DFT results

Li2IrOsO6 (R-3) by DFT-PBEsol => calculated band gap 0.00 eV
Al2BP3 (I-4m2), -0.5% uniaxial strain along [100] by DFT-HSE06 => calculated band gap 1.56 eV